## amorphous Al₂O₃ covered by crystalline HfZrN₂, with 7 interfacial O atoms per nm²
r2SCAN with HSE06 band edges results
remark: a learned potential made the glass; doubtful
hole barrier: 3.646 eV

## amorphous ZrO₂ covered by Nb₃Hf
r2SCAN with HSE06 band edges results
remark: a learned potential made the glass; doubtful
hole barrier: 4.026 eV

## GaN covered by amorphous Ba₂Nb₂O₇
r2SCAN with hybrid band edges results
remark: a learned potential made the glass
hole barrier: 1.182 eV

## amorphous HfO₂ covered by CuTi
r2SCAN with HSE06 band edges results
remark: a learned potential made the glass; doubtful
hole barrier: 4.17 eV

## amorphous Ba2Lu2O5 on GaN
r2SCAN with hybrid band edges results
remark: a learned potential made the glass
hole barrier: -0.058 eV

## amorphous Al₂O₃ covered by crystalline Ru₃Sc, with 2 interfacial O atoms per nm²
r2SCAN with HSE06 band edges results
remark: a learned potential made the glass; doubtful
hole barrier: 4.40 eV

## amorphous ZrO₂ covered by crystalline Mo₃Be, with 7 interfacial O atoms per nm²
r2SCAN with HSE06 band edges results
remark: a learned potential made the glass; doubtful
hole barrier: 3.629 eV

## P63/mmc Os(0001) on R-3m Bi2Se3(0001)
r2SCAN+rVV10 with HSE06 band edges results
remark: this method failed a lab check: a barrier's change between two metals on one substrate
hole barrier: 1.13 eV

## Ru3Pb on amorphous HfO2
r2SCAN with HSE06 band edges results
remark: a learned potential made the glass; doubtful
hole barrier: 3.476 eV

## Mo3Ni on amorphous HfO2
r2SCAN with HSE06 band edges results
remark: a learned potential made the glass; doubtful
hole barrier: 3.88 eV

## amorphous SiO₂ covered by BaSb
r2SCAN with HSE06 band edges results
remark: a learned potential made the glass; doubtful
hole barrier: 6.35 eV

## amorphous ZrO₂ covered by crystalline WAlN₂, with 2 interfacial O atoms per nm²
r2SCAN with HSE06 band edges results
remark: a learned potential made the glass; doubtful
hole barrier: 4.138 eV